Within PBEsol+U, cubic BaMgZrTiO6 [F-43m, no. 216] is found to have a volume of the unit cell (40 atoms) of 522.7 Å³. tetragonal GeSiO4 [I-4, no. 82] was studied in r2SCAN meta-GGA, where its unit cell volume equals 183.0 Å³ and its number of atoms in the cell equals 12. Within GFN1-xTB (tight binding), tetragonal VNb7 [P4/mmm, no. 123] is found to have a cell volume V (Z = 1) of 141.1 Å³. Within r2SCAN meta-GGA, orthorhombic Ta5Al6 [Cmmm, no. 65] is found to have a unit cell volume of 361.1 Å³, a number of atoms in the cell of 22 and a volume per atom of 16.41 Å³. Within r2SCAN meta-GGA, CsTi2Ir8Sb2 [P4/mmm] is found to have a volume of the unit cell of 250.1 Å³, a number of formula units Z of 1 and a volume per atom of 19.24 Å³. Cs3RbSr4Sb4 [I4mm] was studied in GGA-PBEsol, where its volume of the conventional unit cell equals 1097 Å³, its number of formula units Z equals 2 and its volume per atom equals 45.70 Å³. orthorhombic PtAu4Ag [Cmc21, no. 36] was studied in GGA-PBEsol, where its unit cell volume (Z = 4) equals 397.6 Å³ and its volume per atom equals 16.57 Å³. HfPdCuSn [F-43m] was studied in DFT-LDA, where its volume of the unit cell (Z = 4) equals 259.5 Å³. Within MACE-MPA-0 (machine-learned potential), triclinic Si2AsP3O14 [P1, no. 1] is found to have a volume of the unit cell (Z = 1) of 203.0 Å³. tetragonal Fe2VAl [I4/mmm, no. 139] was studied in r2SCAN meta-GGA, where its unit-cell volume (16 atoms) equals 181.1 Å³ and its volume per atom equals 11.32 Å³. rhombohedral Ta5Al2C3 [R-3m, no. 166] was studied in r2SCAN meta-GGA, where its cell volume V (hexagonal axes) equals 409.9 Å³ and its number of atoms in the cell equals 30. orthorhombic LiAg3 [Cmmm, no. 65] was studied in PET-MAD-S 1.6 (machine-learned potential), where its unit cell volume (Z = 2) equals 133.8 Å³. BiCrSnO6 [P42nm] was studied in r2SCAN+U, where its unit cell volume equals 214.4 Å³ and its number of atoms in the cell equals 18. Within GGA-PBEsol, trigonal Ta2VN3 [P3, no. 143] is found to have a cell volume V of 126.8 Å³ and a number of formula units Z of 2. Within r2SCAN+rVV10, triclinic LiTeOF5 [P1, no. 1] is found to have a volume of the unit cell of 97.76 Å³ and a number of formula units Z of 1. Within GGA-PBE, orthorhombic La2NCl3 [Ibam, no. 72] is found to have a volume of the conventional unit cell of 607.4 Å³, a number of atoms in the cell of 24 and a volume per atom of 25.31 Å³. tetragonal PdIr7Si4 [I-42m, no. 121] was studied in HSE12, where its volume of the unit cell (24 atoms) equals 348.9 Å³ and its volume per atom equals 14.54 Å³. KAs4O6I [P6/mmm] was studied in PET-OMat-S (machine-learned potential), where its conventional cell volume equals 238.3 Å³ and its number of atoms in the cell equals 12. monoclinic Dy6ReO12 [P21/c, no. 14] was studied in r2SCAN meta-GGA, where its unit cell volume (76 atoms) equals 1031 Å³ and its volume per atom equals 13.57 Å³. rhombohedral Mg2AsBr [R-3m, no. 166] was studied in GGA-PBE, where its volume of the unit cell (hexagonal axes, 12 atoms) equals 280.0 Å³. Within GGA-PBEsol, rhombohedral MgZn4O5 [R3m, no. 160] is found to have a volume of the unit cell (hexagonal axes) of 353.7 Å³ and a number of formula units Z of 3. Within SCAN, TiTaRu2 [Fm-3m] is found to have a volume of the conventional unit cell of 238.9 Å³ and a number of formula units Z of 4. chalcopyrite-type ZnSnP2 was studied in GGA-PBEsol, where its unit-cell volume equals 356.8 Å³, its number of formula units Z equals 4 and its volume per atom equals 22.30 Å³. quaternary Heusler MnCoNiSn was studied in rVV10, where its unit cell volume equals 223.5 Å³ and its number of formula units Z equals 4.